Computed values

Q: What does HSEsol give for Ga3Pt2Y in P6/mmm, No. 191?
A: The density of states within about 0.2 eV of the Fermi level is 0.290 states/eV per atom.

Task: estimate the r2SCAN result for Sn substituting for Al in TiCu2Al in Fm-3m (1 in 8).
Answer: substitution energy 0.99 eV

Task: estimate the r2SCAN with HSE06 band edges result for the Fe(Zr) defect in cubic ZrOS (at the allowed chemical potentials that minimize its formation energy).
Answer: formation energy with Fermi level at valence band top (charge -3) 10.19 eV and formation energy with Fermi level at valence band top (charge -4) 14.17 eV

Task: estimate the HISS result for InAgSe in Cmcm, No. 63 (with the lattice vectors of KInSe).
Answer: density of states within about 0.2 eV of the Fermi level 0.187 states/eV per atom

Task: estimate the r2SCAN+rVV10 result for cubic silver phosphate (110) on top of half-Heusler lithium zinc nitride (110).
Answer: work of separation 1.97 J/m², shortest distance across 1.88 Å and interface dipole 0.83 eV

Q: What does r2SCAN give for ZnAuBaGe2 in I-4m2, No. 119?
A: The Poisson ratio is 0.31, the density is 8.17 g/cm³ and the hydrostatic bulk modulus is 66.8 GPa.

Q: What does r2SCAN give for Cs2I3BrF2 in I4mm, No. 107?
A: The formation energy is -1.61 eV per atom.

Q: What does WC give for Ba2CsF5 in I4/mmm, No. 139?
A: The electron effective mass is 0.47 electron masses.

Q: What does r2SCAN give for Cr2BaH6 in Cmmm, No. 65?
A: The formation energy is -0.28 eV per atom.

Task: estimate the r2SCAN result for HfLa2O5 in Pnma, No. 62.
Answer: r2SCAN gap without the coupling 4.37 eV

Q: What does r2SCAN give for Ga2CaP2 in P63/mmc, No. 194?
A: The volume is 20.9 Å³ per atom.

Task: estimate the r2SCAN+rVV10 result for NaCs2P7 in P21/c, No. 14.
Answer: energy above hull 0.0 meV/atom, cohesive energy 3.27 eV/atom and density 2.90 g/cm³

Task: estimate the r2SCAN result for the (001) surface of V2S3 in P-1 (ending in half a plane of S over V, 2 S, 2 V, 2 S, V, 2 S and V).
Answer: surface energy 0.66 J/m²

Q: What does r2SCAN give for BN in F-43m (-1% uniaxial strain along [111])?
A: The lowest optical phonon at the zone centre (negative if imaginary) is 1041 cm⁻¹, the mean lattice thermal conductivity at 300 K is 862.9 W/(m K), the lattice thermal conductivity across the c axis at 300 K is 847.7 W/(m K), the lattice thermal conductivity along the c axis at 300 K is 893.2 W/(m K) and the mean lattice thermal conductivity at 300 K with a single isotope of each element is 1906 W/(m K).
Experiment gives unstrained BN (cubic, F-43m) a thermal conductivity of 6 W/(cm K) (polycrystal) and a thermal conductivity of 748 W/(m K) (300 K). Experiment gives unstrained BN (zinc blende, F-43m) a thermal conductivity of 7.4 W/(cm K) (300 K, highest experimentally achieved).

Q: What does r2SCAN+U give for MnGdGe2O7 in Cmme, No. 67?
A: The mean phonon frequency (Gd) is 144 cm-1, the mean phonon frequency (Mn) is 269 cm-1, the mean phonon frequency (Ge) is 289 cm-1 and the mean phonon frequency (O) is 474 cm-1.

Q: What does r2SCAN give for the (114) face of Zn2CaGe2 in I4/mmm, No. 139?
A: The surface energy is 0.64 J/m².

Task: estimate the PBEsol result for Ir6CoFe2 in P-31m, No. 162 ((0001)-plane biaxial strain: +4.5%, cell clamped out of plane).
Answer: theoretical band gap 0.00 eV

Task: estimate the OFR2 result for D019 CdMg3.
Answer: longitudinal speed of sound 4.70 km/s, transverse speed of sound 2.65 km/s and Debye temperature 319 K
As measured, it has a Debye temperature of 290 K (measured at about half the Debye temperature).

Q: What does r2SCAN + spin-orbit coupling give for n-type conduction in In2CuAsS2 in I-4m2, No. 119 (remark: The undoped crystal's own electrons and holes change the coefficient by 10 μV/K or more up to 10¹⁸ per cm³ at 300 K, up to 10¹⁹ at 600 K and up to 10¹⁹ at 900 K, and the second set's often at heavier doping and lower temperature too. Those values hang on the overlap, and on giving electrons and holes the same relaxation time. r2SCAN can close a real gap)?
A: The Seebeck coefficient at 300 K (doping 1e+19 per cm³) is -55 μV/K.

Q: What does PBE0 give for the (F(i) + F(i)) complex in cubic CaF2?
A: The binding energy (positive if they attract) (F_i(0) + F_i(0) → F_i–F_i(0)) is 0.14 eV, the binding energy (positive if they attract) (F_i(-1) + F_i(0) → F_i–F_i(-1)) is 0.11 eV and the binding energy (positive if they attract) (F_i(-1) + F_i(-1) → F_i–F_i(-2)) is -0.21 eV.

Q: What does r2SCAN give for AgSr2Ge in Fm-3m, No. 225?
A: The states at the Fermi level per eV per atom of its element (Sr 4d) is 0.47, the states at the Fermi level per eV per atom of its element (Ag 4d) is 0.049, the states at the Fermi level per eV per atom of its element (Ge 4s) is 0.017 and the states at the Fermi level per eV per atom of its element (Ge 4p) is 1.12.

Q: What does r2SCAN+rVV10 give for CH8AsN3O4 in P21/c, No. 14?
A: The electrons per atom (filled shells, C 2p) is 1.8, the band centre from the valence band top (filled shells, C 2p) is -5.96 eV, the electrons per atom (filled shells, H 1s) is 0.5, the band centre from the valence band top (filled shells, H 1s) is -7.12 eV, the electrons per atom (filled shells, As 4s) is 0.6 and the band centre from the valence band top (filled shells, As 4s) is -9.01 eV.

Task: estimate the r2SCAN result for RuSi64 in P-43m, No. 215.
Answer: electron density of states mass 0.73 m_e, effective density of conduction states at 300 K 1.6e+19 per cm³, distance to the next conduction band of its spin 0.10 eV, hole mass 1.2 m_e, hole density of states mass 1.4 m_e and effective density of valence states at 300 K 4.2e+19 per cm³

Q: What does r2SCAN+U and HSE06 give for Ni2MgF6 in P-31m, No. 162?
A: The highest polar longitudinal frequency is 559 cm-1.

Task: estimate the PBEsol result for SbNbO4 in Cmc21, No. 36.
Answer: median energy of the optical transitions 5.602 eV

Q: What does r2SCAN give for Mn2NiPd6 in Fmmm?
A: The volume is 14.4 Å³ per atom.

Task: estimate the r2SCAN result for PdZr6N4 in Cmcm.
Answer: nearest neighbours (Zr–N) 2.21 Å and nearest neighbours (Pd–Zr) 2.69 Å

Task: estimate the r2SCAN+rVV10 and PBEsol+U result for CrAgP2Se6 in C2, No. 5.
Answer: elastic constant (C11) 95.5 GPa, elastic constant (C12) 37.8 GPa, elastic constant (C13) 7.9 GPa, elastic constant (C22) 96.9 GPa, elastic constant (C23) 9.0 GPa and elastic constant (C33) 32.9 GPa

Q: What does r2SCAN give for Ru4ScGe3 in I4/mmm, No. 139?
A: The interband ε2 (3 eV) is 18 and the interband ε2 (5 eV) is 14.

Q: What does r2SCAN give for SrMg6Ag4 in P-6m2?
A: The resistivity times mean free path along worst axis is 15.8 ×10⁻¹⁶ Ω m².

Q: What does r2SCAN give for ScAgSrS3 in P21/m, No. 11?
A: The bulk modulus is 58 GPa.

Q: What does r2SCAN give for Ga3Ir4ScY2 in P-4m2, No. 115?
A: The unscreened plasma energy of free electrons is 3.59 eV, the least unscreened plasma energy over polarisations is 3.21 eV, the lowest plasmon is 14.56 eV, the sunlight absorbed by an opaque piece is 47 %, the daylight through a 10 nm film is 25 % and the width of hyperbolic range is 0.00 eV.